Calculated properties

CdCN3H6I3 (Cc) was studied in r2SCAN+rVV10 shifted to the HSE06 gap, where its refractive index in the long-wavelength limit equals 1.89, its clamped-ion dielectric permittivity ε(∞) equals 3.55, its real refractive index (589 nm) equals 1.95, its long-wavelength Δn equals 0.086, its birefringence at 589 nm equals 0.092 and its V_d equals 20.
Ta2TeSe2 (P21/m) was studied in r²SCAN, where its reflectivity at 450 nm equals 38 %, its reflectivity at 550 nm equals 36 %, its reflectivity at 633 nm equals 34 % and its reflectivity at 650 nm equals 34 %.
Valence-band holes in ordered InSe0.25S0.75 (Pmn21) was studied in r2SCAN + spin-orbit coupling (remark: The undoped crystal's own electrons and holes change the coefficient by 10 μV/K or more up to 10¹⁸ per cm³ at 900 K, and the second set's often at heavier doping and lower temperature too. Those values hang on the gap, and on giving electrons and holes the same relaxation time. r2SCAN usually makes a gap too narrow. HSE06 gives these bands a gap of 1.48 eV), where its maximum PF/τ at 300 K equals 14 ×10¹⁰ W/(m K² s), its maximum PF/τ at 600 K equals 23 ×10¹⁰ W/(m K² s) and its maximum PF/τ at 900 K equals 24 ×10¹⁰ W/(m K² s).
C13H9ClF5N (Pc) was studied in r2SCAN+rVV10, where its number of electrons in occupied 3p states per Cl atom equals 5.7, its normalized first moment of the occupied Cl 3p projected density of states about the VBM equals -0.26 eV, its number of electrons in occupied 2p states per F atom equals 5.2 and its normalized first moment of the occupied F 2p projected density of states about the VBM equals -6.04 eV.
Y6InAs2Te3 (C2/m) was studied in r2SCAN+rVV10, where its calculated band gap with SOC equals 0.00 eV.
Ba2Pd3P3 (Immm) was studied in r²SCAN, where its reflectivity at 450 nm equals 37 %, its reflectivity at 550 nm equals 34 %, its reflectivity at 633 nm equals 36 % and its reflectivity at 650 nm equals 36 %.
BaGeSi3O9 (P-6c2) (at 300 K) was studied in r²SCAN, where its grain-interior phonon thermal conductivity parallel to a at 100 nm grain size equals 2.3 W/(m·K), its κ_L along b in a single 100 nm grain equals 2.3 W/(m·K) and its single-grain lattice thermal conductivity κ_l (c axis, 100 nm grain) equals 5.4 W/(m·K).
TaMo2B2 (P4/mbm) (biaxially strained by +0.8% in the (001) plane) was studied in r²SCAN, where its density of states within about 0.2 eV of the Fermi energy equals 0.471 states/eV per atom, its strain energy equals 2.950 meV/atom and its average in-plane stress (tensile positive) equals 4.864 GPa.
Within r²SCAN, Ag2CdGeS4 (Pmn21) (remark: signs depend on the cell's orientation) is found to have an electrooptic constant r33 of -4.29 pm/V, an electrooptic constant r23 of 2.24 pm/V, an electrooptic constant r42 of 1.66 pm/V, an electrooptic constant r51 of 1.22 pm/V and an electrooptic constant r13 of 0.94 pm/V.
Within r2SCAN+rVV10, Rb2AgHCl6 (P21/c) is found to have an electron effective mass along a direction 9° from the reciprocal axis c* of 1.5 m_0, an electron effective mass along b of 3.6 m_0 and an electron mass 9° off the a-axis of 4.2 m_0.
Within r2SCAN+U+rVV10, C16H20MnN2O18 (P-1) is found to have a hole effective density of states (Nv) at 300 K of 8.3e+20 cm⁻³, a splitting between the top valence band and the next same-spin band of 0.33 eV and a magnitude of the VBM offset between spin channels of 1.61 eV.
HoCoSi2 (Cmcm) was studied in r²SCAN, where its nearest-neighbour bond length d(Co–Si) equals 2.20 Å and its nearest-neighbour bond length d(Ho–Si) equals 3.00 Å.
LiHf2Al9 (P4/mmm) was studied in r²SCAN, where its ε_2 at 3 eV excluding the intraband (Drude) term equals 20 and its ε_2 at 5 eV excluding the intraband (Drude) term equals 8.2.
Cs2BaU2O7 (I4/mmm) was studied in HSE06, where its calculated bandgap equals 3.74 eV.
Ca2SnO4 (Pbam) (+3% biaxial strain in the (001) plane) was studied in r²SCAN, where its strain energy equals 18.74 meV/atom and its average in-plane stress (tensile positive) equals 7.365 GPa.
Within r²SCAN, Li2ScNpS4 (P2/m) is found to have a calculated total gap width in the non-metallic spin channel of 2.43 eV.
Within r2SCAN+U, BaYNiO4 (P4/nmm) (remark: the magnetic order is undecided) is found to have a maximum magnetic moment on an individual atom of 1.25 μ_B, a μ_0M_s of 0.12 T, a magnitude of the spin polarization at the Fermi level of 88 % and an energy of the lowest non-ferromagnetic order relative to the ferromagnetic state of 3 meV per magnetic atom.
Within HSE06 + spin-orbit coupling, the InxGa1−xSb (x = 0.75)/InSb heterojunction, coherently strained to (001)-oriented InSb (remark: a layer has next to no gap) is found to have a conduction band offset ΔE_c (positive if lower in In0.75Ga0.25Sb) of 0.101 eV, a valence band offset ΔE_v (positive if lower in InSb) of 0.063 eV, a calculated energy gap of In0.75Ga0.25Sb of -0.086 eV and a calculated energy gap of InSb of 0.077 eV.
ZrVO4 (C2/m) was studied in r2SCAN+U, where its m*_h,b equals 2.4 m_0.
Within r2SCAN+rVV10, Rb2KAmCl6 (R-3m) is found to have a conduction-band density-of-states effective mass of 5.8 m_0, a conduction band effective density of states N_c at 300 K of 3.5e+20 cm⁻³, a splitting between the lowest CB and the next like-spin CB of 2.91 eV, an exchange splitting between the conduction band minima of the two spin channels of 2.55 eV, a m_h of 21 m_0 and a m_dh* of 11 m_0.
Within r2SCAN+rVV10, NaAgMnTe3 (P21/m) is found to have an electric field gradient (EFG) V_zz at manganese nuclei of 0.99 ×10²¹ V/m², an asymmetry parameter of the electric field gradient at Mn of 0.74, a Mn NQCC (absolute value) of 7.93 MHz and a frequency of the uppermost Mn NQR line of 2.19 MHz.
Within r2SCAN+rVV10, C6H8O5 (P2/c) is found to have a number of electrons in occupied 2p states per C atom of 2.5, a normalized first moment of the occupied C 2p projected density of states about the VBM of -5.69 eV, a number of electrons in occupied 1s states per H atom of 0.4, a normalized first moment of the occupied H 1s projected density of states about the VBM of -8.06 eV, a number of electrons in occupied 2p states per O atom of 4.7 and a normalized first moment of the occupied O 2p projected density of states about the VBM of -5.91 eV.
ordered Cd0.5Zn0.5GeP2 (I-4) was studied in HSE06 + spin-orbit coupling, where its S (undoped, 900 K) equals -245 μV/K.
Within HSE06, Nb on Zr's site next to interstitial F in monoclinic ZrO2 (P21/c) (remark: Nb_Zr–F_i can rearrange into a lower defect; shallow levels aren't counted) is found to have a lowest stable charge state of -2 e.
BaRuIn4 (Pmma) was studied in r²SCAN, where its ε_2 at 0.5 eV excluding the intraband (Drude) term equals 34, its ε_2 at 0.75 eV excluding the intraband (Drude) term equals 25, its ε_2 at 1 eV excluding the intraband (Drude) term equals 20, its ε_2 at 1.25 eV excluding the intraband (Drude) term equals 22, its ε_2 at 1.5 eV excluding the intraband (Drude) term equals 25 and its ε_2 at 2 eV excluding the intraband (Drude) term equals 22.
Within r²SCAN, double perovskite strontium yttrium tantalate (T = 300 K) is found to have a phonon frequency below which 50% of the heat is carried for a grain size of 100 nm of 70 cm-1 and a phonon frequency below which 90% of the heat is carried for a grain size of 100 nm of 250 cm-1.
Within r²SCAN, K2YNb6Cl18 (R-3) is found to have a m_n* parallel to the (001) plane of 33 m_0.
Within r2SCAN with HSE06 band edges, a substitutional nitrogen impurity at the oxygen site (N(O)) in barite (barium sulfate) (4c lattice site at (0.41, 0.25, 0.89) in reduced coordinates) is found to have a trap depth E_c − E_t (2+/3+) of 7.96 eV, a trap level E_t − E_v (+/2+) of 1.13 eV, a trap depth E_c − E_t (+/2+) of 6.99 eV, a trap level E_t − E_v (0/+) of 1.72 eV and a trap depth E_c − E_t (0/+) of 6.39 eV.
Within r2SCAN+U, Mg2UMoO6 (R3) is found to have an energy separation between the spin-up and spin-down valence band maxima of 1.67 eV and a CBM offset between the two spin channels of 0.26 eV.
Within HSE12s+SOC, Zn substituting for Li in Li3LaNb4O12 (Im-3) (1 in 6) is found to have a density of states within about 0.4 eV of the Fermi energy of 0.197 states/eV per atom.
MgZnS2 (I-42d) was studied in EV93, where its ε_∞ (isotropic average) equals 4.404, its n_∞ (orientational average) equals 2.099 and its extraordinary minus ordinary refractive index equals 0.015.
Within r²SCAN, the (110) surface of Cu2BeGeS4 (I-42m) (remark: may be polar) is found to have an E_surf of 0.58 J/m2.